[PBEsol+DMFT] VNi2AgS4 [P-42m, #111], +2% equibiaxial strain in (001), other strain components zero: electronic specific-heat coefficient γ = 59.336 mJ/(mol K²)
[r2SCAN] CuNi2Sc2 [Immm, #71]: ΔE_hull = 1 meV per atom, cohesive energy E_c = 4.66 eV atom⁻¹, N(E_F) = 0.60 per eV per atom, γ_bare = 7.10 mJ/(mol K²), ρ_calc = 5.91 g/cm3
[PBEsol+DMFT] Sn5Ni4Ge3 [P-43m, #215], +0.8% strain applied along the [001] axis: electronic specific-heat coefficient γ = 9.01 mJ/(mol K²)
[r2SCAN] LaPdIn [P-62m]: ΔE_hull = 0.0 meV per atom, cohesive energy E_c = 4.36 eV atom⁻¹, N(E_F) = 0.91 per eV per atom, γ_bare = 6.45 mJ/(mol K²), ρ_calc = 8.23 g/cm3
[r2SCAN+rVV10] 89.5SiO2-10.5P2O5 glass (mol%) (remark: a learned potential made the glass): lattice vibrational entropy at 300 K = 1.70 k_B per atom, ZPE = 106 meV per atom
[PBEsol+DMFT] Al6RhIr5(010) [Cmmm, #65], 6.3 Å thin film: electronic specific-heat coefficient γ = 12.01 mJ/(mol K²)
[r2SCAN] Cr4MgS8 [R3m, #160]: ΔE_hull = 94 meV per atom, cohesive energy E_c = 4.00 eV atom⁻¹, N(E_F) = 0.23 per eV per atom, γ_bare = 7.2 mJ/(mol K²), ρ_calc = 3.41 g/cm3
[r2SCAN] AlTa3 [Pm-3n, #223]: ΔE_hull = 76 meV per atom, cohesive energy E_c = 7.02 eV atom⁻¹, N(E_F) = 1.35 per eV per atom, γ_bare = 12.68 mJ/(mol K²), ρ_calc = 13.61 g/cm3, formation energy per atom including spin-orbit coupling = -0.158 eV atom⁻¹ [expt.: AlTa3 (phase not stated): formation enthalpy = -37.2 kJ/mol (298 K, Knudsen effusion mass spectrometry)]
[PBEsol+DMFT] CuPtCo(110) [I4mm, #107], 11.3 Å thin film: electronic specific-heat coefficient γ = 64.62 mJ/(mol K²)
[PBEsol+DMFT] chromium monogermanide (CrGe) [P213, #198], +1% isotropic strain within the (001) plane: electronic specific-heat coefficient γ = 21.70 mJ/(mol K²)
[r2SCAN+U] cerium carbonate fluoride (Ce(CO3)F) [P-62c, #190]: isochoric molar heat capacity at 50 K = 19.8 J/(mol K), isochoric molar heat capacity at 100 K = 51.6 J/(mol K), isochoric molar heat capacity at 200 K = 84.6 J/(mol K), isochoric molar heat capacity at 298 K = 101.4 J/(mol K), isochoric molar heat capacity at 600 K = 127.8 J/(mol K), isochoric molar heat capacity at 1000 K = 139.8 J/(mol K)
[r2SCAN] Zr2MoAl3 [R-3m]: ΔE_hull = 22 meV per atom, cohesive energy E_c = 5.11 eV atom⁻¹, N(E_F) = 0.69 per eV per atom, γ_bare = 9.78 mJ/(mol K²), ρ_calc = 5.56 g/cm3
[r2SCAN] beryllia (BeO) [P63/m, #176]: lowest ω_opt(Γ) (< 0 if imaginary) = 244.8 cm⁻¹, Cp (300 K) = 26.76 J/(mol K), 298.15 K entropy = 16.536 J/(mol K) [expt.: BeO (P63mc): heat capacity = 25.57 J/(mol K) (298 K); BeO (hexagonal, P63mc): standard entropy = 3.37 cal/(mol K)]
[r2SCAN] Ti5TaC6 [C2/m]: ΔE_hull = 0.0 meV per atom, cohesive energy E_c = 7.40 eV atom⁻¹, N(E_F) = 0.18 per eV per atom, γ_bare = 5.2 mJ/(mol K²), ρ_calc = 6.61 g/cm3, formation energy per atom including spin-orbit coupling = -0.977 eV atom⁻¹
[PBEsol] InLuP2O8 [I-4m2, #119]: 298.15 K entropy = 201.5 J/(mol K), static refractive index n(0) averaged over directions = 1.861, extraordinary minus ordinary refractive index = 0.090
[r2SCAN] PdNi8 [I4/mmm, #139]: ΔE_hull = 23 meV per atom, cohesive energy E_c = 4.57 eV atom⁻¹, N(E_F) = 1.18 per eV per atom, γ_bare = 25.11 mJ/(mol K²), ρ_calc = 9.61 g/cm3